With r2SCAN-L, we obtain for BaRa3F8 (space group Pm-3m) a unit cell volume of 252.9 Å³ and a number of formula units Z of 1.

With MACE-MPA-0 (machine-learned potential), we obtain for CuNiSb (space group F-43m) a unit cell volume of 199.1 Å³, a number of atoms in the cell of 12 and a volume per atom of 16.59 Å³.

Calculations on AlSb (aluminium antimonide) with PBEsol+D3(BJ) yield a unit cell volume (Z = 4) of 229.9 Å³.

With DFT (r2SCAN), we obtain for Pb4SnS3Te2 (space group I4mm) a unit cell volume of 605.2 Å³ and a number of formula units Z of 2.

Calculations on KCuHgS2 (space group P21/m) with DFT (r2SCAN) yield a unit cell volume (10 atoms) of 273.4 Å³.

With DFT-PBE, we obtain for PbSiGeC (space group R3m) a unit cell volume (hexagonal axes) of 246.7 Å³ and a number of atoms in the cell of 12.

Calculations on Au2AlFeO4 (space group R-3m) with DFT (r2SCAN) yield a unit cell volume (hexagonal axes, Z = 3) of 281.1 Å³.

With MACE-MPA-0 (machine-learned potential), we obtain for Mg4Sc5Ni (space group P4/mmm) a unit cell volume of 221.5 Å³ and a number of formula units Z of 1.

Calculations on Fr3NaPt2Sb4 (space group Amm2) with r2SCAN+rVV10 yield a unit cell volume of 748.8 Å³, a number of atoms in the cell of 20 and a volume per atom of 37.44 Å³.

Calculations on Sn7Ge5Si2 (space group Cm) with GFN1-xTB (tight binding) yield a unit cell volume of 783.3 Å³ and a number of formula units Z of 2.

Calculations on HfTi2N2 (space group Immm) with DFT-PBEsol yield a unit cell volume of 120.8 Å³ and a number of atoms in the cell of 10.

With SCAN, we obtain for L10 VIr (space group P4/mmm) a unit cell volume (2 atoms) of 26.54 Å³.

With EAM (force field), we obtain for MgZrAg (space group P4/nmm) (remark: doubtful: it relaxed to a cell whose proportions differ from the given one's by over 8%) a unit cell volume (6 atoms) of 126.2 Å³.

With PET-MAD-S 1.6 (machine-learned potential), we obtain for ordered Ta0.5Nb0.5N (space group P-6) a unit cell volume (12 atoms) of 138.1 Å³.

With MACE-MPA-0 (machine-learned potential), we obtain for L12 CrNi3 (space group Pm-3m) a unit cell volume (4 atoms) of 45.21 Å³.

With r2SCAN+rVV10, we obtain for Y2HfS5 (space group Pnma) a unit cell volume of 640.6 Å³ and a number of atoms in the cell of 32.

With r2SCAN+rVV10, we obtain for BaMgSn (space group P4/nmm) a unit cell volume (6 atoms) of 196.3 Å³.

Calculations on HfZrTi2S8 (space group Cmm2) with MACE-MPA-0 (machine-learned potential) yield a unit cell volume (24 atoms) of 511.1 Å³.

With DFT (r2SCAN), we obtain for MnRu2Sn (space group Fm-3m) (remark: not the ground state) a unit cell volume (Z = 4) of 238.6 Å³.

Calculations on ordered RbCl0.25Br0.75 (space group Pm-3m) with hybrid DFT (HSE06) yield a unit cell volume (8 atoms) of 329.2 Å³.

Calculations on ZnSnPSb (space group Cc) with DFT (r2SCAN) yield a unit cell volume (16 atoms) of 424.3 Å³.

Calculations on Ta2ReB2 (space group P4/mbm) with DFT (r2SCAN) yield a unit cell volume of 119.0 Å³, a number of formula units Z of 2 and a volume per atom of 11.90 Å³.

With DFT (r2SCAN), we obtain for MgMnSb (space group P4/nmm) a unit cell volume (6 atoms) of 125.1 Å³ and a volume per atom of 20.85 Å³.

With optB88-vdW, we obtain for 2H-copper aluminum dioxide a unit cell volume (8 atoms) of 81.28 Å³.

Calculations on Ca2Pd3CuGe4 (space group P-4m2) with DFT (r2SCAN) yield a unit cell volume of 185.0 Å³ and a number of formula units Z of 1.

Calculations on InSbTeSSe (space group Pm) with HSE06+D3(BJ) yield a unit cell volume of 281.3 Å³ and a number of formula units Z of 2.

With DFT-PBE, we obtain for Sr2HfSnO6 (space group P4/mmm) a unit cell volume (Z = 1) of 140.4 Å³ and a volume per atom of 14.04 Å³.

With PET-OMat-S (machine-learned potential), we obtain for MgZrF6 (magnesium fluorozirconate) (space group Fm-3m) a unit cell volume of 524.7 Å³ and a number of formula units Z of 4.

Calculations on ordered Si0.625Ge0.375 (space group P-43m) with RPBE yield a unit cell volume (8 atoms) of 174.9 Å³.

Calculations on Al4Ge9SiO26 (space group P1) with r2SCAN+rVV10 yield a unit cell volume of 356.4 Å³ and a number of formula units Z of 1.

Calculations on K3LaY2Te6 (space group C2/m) with PET-OMAD-S (machine-learned potential) yield a unit cell volume (Z = 2) of 849.1 Å³.

Calculations on famatinite-type InGa3P4 (space group I-42m) with DFT (r2SCAN) yield a unit cell volume of 344.3 Å³ and a number of atoms in the cell of 16.